Computed values

orthorhombic Ba2 Co1 Cu1 N2 (Pbcm, #57) by r²SCAN => volume of the unit cell (Z = 8) 994.1 Å³
monoclinic Hg1 O2 Sc1 (P2/m, #10) by HSE => volume of the unit cell (Z = 2) 142.6 Å³, volume per atom 17.82 Å³
tetragonal Ag1 Cu1 (P4/mmm, #123) by BEEF-vdW => volume of the unit cell 31.02 Å³, number of formula units Z 1
rhombohedral Bi2 Ca4 O9 (R32, #155) by r²SCAN => volume of the unit cell (hexagonal axes) 1346 Å³, number of formula units Z 6
CaYS2 (P63/mmc) by r²SCAN => volume of the unit cell (Z = 2) 176.7 Å³
orthorhombic Fe4 Ge4 Hf3 (Immm, #71) by r²SCAN => volume of the unit cell 339.0 Å³, number of formula units Z 2
ScIr2RhB2 (Cmmm) by HSE => volume of the unit cell 151.3 Å³, number of atoms in the cell 12, volume per atom 12.61 Å³
cubic Ga4 Nb3 Ni4 Ta1 (P-43m, #215) by GGA-PBEsol => volume of the unit cell (12 atoms) 183.2 Å³
cubic Ga4 V1 (Im-3m, #229) by MACE-MPA-0 (machine-learned potential) => volume of the unit cell (10 atoms) 190.8 Å³
Sc3CoB4 (Immm) by GGA-PBE => volume of the unit cell 209.0 Å³, number of atoms in the cell 16
TmNiSn4 (Cmmm) by GGA-PBE => volume of the unit cell 559.4 Å³, number of atoms in the cell 24, volume per atom 23.31 Å³
trigonal Ba2 In1 Li1 Te3 (P-3m1, #164) by r2SCAN+rVV10 => volume of the unit cell 508.2 Å³, number of atoms in the cell 14
monoclinic Ag2 F6 Zr1 (C2/c, #15) by r²SCAN => volume of the unit cell (36 atoms) 472.3 Å³
monoclinic Hf5 Mo6 Ti3 (Pm, #6) by r²SCAN => volume of the unit cell 249.1 Å³, number of atoms in the cell 14, volume per atom 17.79 Å³
monoclinic Cu2 Ni1 Te2 (P21/m, #11) by r²SCAN => volume of the unit cell 188.7 Å³, number of formula units Z 2, volume per atom 18.87 Å³
tetragonal Cd2 Mg1 Se3 (I-4m2, #119) by PET-OMat-S+D3(BJ) (machine-learned potential) => volume of the unit cell (12 atoms) 332.4 Å³, volume per atom 27.70 Å³